First-principles data

With r²SCAN+rVV10, we obtain for Cd2TeS (R3m) a magnetization M of 0.00 μ_B/atom.